Simulation summary

WAl₁₂ (Im3̄, #204) by r2SCAN meta-GGA (remark: without LO-TO splitting) => highest-frequency Γ mode without LO–TO splitting 384 cm^-1
AlTe (R3̄m, #166), started as R-3m by r2SCAN+D3(BJ) (remark: without LO-TO splitting) => highest-frequency Γ mode without LO–TO splitting 445 cm^-1
ZnRhTe (F4̄3m, #216) by DFT (PBEsol) (remark: without LO-TO splitting) => highest-frequency Γ mode without LO–TO splitting 168 cm^-1
In₂AlBAs₄ (Amm2, #38), at 1 GPa by PET-OMAD-S (machine-learned potential) (remark: without LO-TO splitting) => highest-frequency Γ mode without LO–TO splitting 540 cm^-1
ordered Mg₀.₅Hg₀.₂₅Cd₀.₂₅Se (I4̄2m, #121) by r2SCAN+rVV10 (remark: without LO-TO splitting) => highest-frequency Γ mode without LO–TO splitting 283 cm^-1
ZrTa₃Zn₂ (Fmm2, #42) by DFT (PBEsol) (remark: without LO-TO splitting) => highest-frequency Γ mode without LO–TO splitting 284 cm^-1
ordered CdS₀.₅Se₀.₂₅Te₀.₂₅ (Amm2, #38) by r2SCAN meta-GGA (remark: without LO-TO splitting) => highest-frequency Γ mode without LO–TO splitting 263 cm^-1
HfSnS4 (P3m1), +4.5% uniaxial strain along [1-100] by rev-vdW-DF2 (remark: without LO-TO splitting) => highest-frequency Γ mode without LO–TO splitting 335 cm^-1